strained cells' levels (r2SCAN, without spin-orbit coupling) predicts that SrZnOSe (P6_3mc) (temperature: 600, bands: hse06, carriers: holes, doping: 19) has a DP constant for holes of 2.6 eV.

strained cells' levels (r2SCAN, without spin-orbit coupling) predicts that Zn2AuInTe4 (Pmn2_1) has a DP constant for holes of 2.4 eV.

strained cells' levels (r2SCAN, without spin-orbit coupling) predicts that InGa12AlN14 (P3) has a DP constant for holes of 2.4 eV.

strained cells' levels (r2SCAN, without spin-orbit coupling) gives Bi2Te2Se (R-3m) (temperature: 600, bands: hse06, carriers: holes, doping: 19) a DP constant for holes of 5.7 eV.